Calculated properties

crystal  symmetry  system  theory  remark  result
La₂Pt₃AgGe₄  C222, no. 21  -  SOGGA  -  density of states N(E) averaged over approximately EF ± 0.4 eV 0.470 states/eV per atom
NiTiO₃ (0001) on an AlSb (111)B substrate  -  -  r2SCAN+rVV10 with HSE06 band edges  -  ΔEv (film relative to the substrate) -2.62 eV; ΔEc (film relative to the substrate) -0.00778 eV
Ca₃ScSn₁₂  P4/mmm, no. 123  -  DFT-r2SCAN  -  interband contribution to ε2 at 0.5 eV 154; interband contribution to ε2 at 0.75 eV 110; interband contribution to ε2 at 1 eV 84; interband contribution to ε2 at 1.25 eV 52; interband contribution to ε2 at 1.5 eV 39; interband contribution to ε2 at 2 eV 21
Mg₈ZnN₆  P6₃/mcm, no. 193  -  r2SCAN+SOC  -  intrinsic electrical conductivity divided by the relaxation time at 900 K 0.00088 ×10¹⁸ per Ω m s
FeRh₂Ir₅  I4/mmm, no. 139  -  DFT-r2SCAN  -  magnitude of ms(Fe) with SOC 3.18 μ_B
CoNi₈  I4/mmm, no. 139  -  DFT-r2SCAN  -  unscreened free-electron (Drude) plasma energy 6.71 eV; minimum principal-axis bare plasma energy ħω_p,min 6.66 eV; −Re(ε)/Im(ε) at a wavelength of 633 nm 0.58; solar energy absorption of an opaque layer 26 %; visible transmittance T_vis at a film thickness of 10 nm 17 %; interband ε2 averaged over 800–2500 nm 40
Pt₂CuGe  Fmmm, no. 69  -  DFT-r2SCAN  -  Fermi-level DOS including spin-orbit effects 0.27 per eV per atom
Rb₃ScNp₂S₆  C2/m, no. 12  -  r2SCAN+rVV10 shifted to the HSE06 gap  -  RI (λ = 589 nm, ⊥ ab plane) 2.26; refractive index for 589 nm light polarised parallel to the b-axis 2.89; index of refraction for a-polarized light (589 nm) 2.91
Ba₂MgGa₂P₄  C2/m, no. 12  holes  r2SCAN+SOC  The undoped crystal's own electrons and holes change the coefficient by 10 μV/K or more up to 10¹⁹ per cm³ at 600 K and up to 10²⁰ at 900 K, and the second set's often at heavier doping and lower temperature too. Those values, of which some even have their sign reversed, hang on the gap, and on giving electrons and holes the same relaxation time. r2SCAN usually makes a gap too narrow. HSE06 gives these bands a gap of 0.91 eV  S (600 K, doping 1e+18 cm⁻³) 189 uV/K; S (600 K, doping 1e+19 cm⁻³) 473 uV/K; S (600 K, doping 1e+20 cm⁻³) 292 uV/K; S (600 K, doping 1e+21 cm⁻³) 106 uV/K
KLiAgSbSeS₃  P1, no. 1  -  r2SCAN+rVV10  -  magnetization M 0.00 μB/atom
HfSn3O8  P-4m2  -  DFT-PBEsol  -  lowest zone-center optical phonon frequency (negative if imaginary) 43.79 cm^-1; relative permittivity εr (electronic contribution, averaged over directions) 4.200; polarization-averaged long-wavelength refractive index 2.050; optical birefringence (extraordinary minus ordinary) 0.023
cubic Y2O3  Ia-3  interstitial O  DD-RSH-CAM  further charges may be stable  (0/+1) thermodynamic transition level above the valence band edge 1.83 eV; (0/+1) thermodynamic transition level below the conduction band edge 5.23 eV; (-2/0) thermodynamic transition level above the valence band edge 3.09 eV; (-2/0) thermodynamic transition level below the conduction band edge 3.96 eV
ZrAl2Si  Cmcm  -  DFT-HSE06  -  atomic volume 16.6 Å^3/atom
SrZn₂Bi₂  Fmmm, no. 69  -  DFT-HSE06  -  calculated band gap 0.00 eV
AlS  C2/m, no. 12  -  r2SCAN+D3(BJ)  -  reciprocal of the direction-averaged inverse hole effective mass 1.375 m_0
Cs₂TlF₅  C2/m, no. 12  -  DFT-r2SCAN  -  formation energy relative to the convex hull 0.0 meV per atom; cohesive energy Ec 3.56 eV per atom; ρ 5.62 g cm⁻³; formation enthalpy with spin-orbit coupling -2.564 eV per atom